Computed values

| crystal | space group | method | density of states at the Fermi energy [per eV per atom] |
|---|---|---|---|
| Y2Mg3Zn3 | R3m, no. 160 | r2SCAN meta-GGA | 0.35 |
| La3PdSi3 | C2/m | r2SCAN meta-GGA | 0.31 |
| Nb3Fe8Ir | R3m, no. 160 | r2SCAN meta-GGA | 0.92 |
| TaVMoO6 | P-31c, no. 163 | r2SCAN+U | 0.031 |
| La2InSn | Amm2, no. 38 | r2SCAN meta-GGA | 0.52 |
| Ba5In2Ga | Pbam, no. 55 | r2SCAN meta-GGA | 0.73 |
| Sc4Pd7Ga6 | Im-3m, no. 229 | r2SCAN meta-GGA | 0.44 |
| ScPd8Al2 | Immm | r2SCAN meta-GGA | 0.31 |
| RhPd3Cu12 | P4/mmm, no. 123 | r2SCAN meta-GGA | 0.49 |
| Ba2ZnGe3 | Fmmm | r2SCAN meta-GGA | 0.47 |
| Hf3Se4 | C2/m, no. 12 | r2SCAN meta-GGA | 0.44 |
| CuMn3I8 | C2/m, no. 12 | r2SCAN+U+rVV10 | 0.23 |